First-principles data

We ran PBEsol+DMFT on 1T-NbSe2 [P-3m1] (+4.5% shear strain between [0001] and [11-20]) and found that its γ is 4.707 mJ/(mol K²). In the lab, unstrained NbSe2 (P63/mmc) shows a Sommerfeld coefficient of 20.49 mJ/(mol K²). We ran PBEsol+DMFT on Ti₆Y₂N [P3̄m1] and found that its γ is 24.768 mJ/(mol K²). We ran PBEsol+DMFT on V2Fe3Pt3 [C222] and found that its γ is 75.096 mJ/(mol K²). When the Z-phase TaCrN(110) surface [P4/nmm] (8.5 Å thick layer) is calculated with PBEsol+DMFT, the γ is 4.191 mJ/(mol K²). We ran PBEsol+DMFT on Ba₂SrRuS₆ [I4/m] and found that its γ is 3.60 mJ/(mol K²). When W₃ZrTi₂N₆ [P4/mmm] is calculated with PBEsol+DMFT, the γ is 15.04 mJ/(mol K²). When NbCrN [P4/nmm] (+1.6% biaxial strain in the (100) plane, other dimensions held) is calculated with PBEsol+DMFT, the γ is 3.180 mJ/(mol K²). When ordered TiIn₀.₅Ga₀.₅ [P4/mmm] is calculated with PBEsol+DMFT, the γ is 4.718 mJ/(mol K²).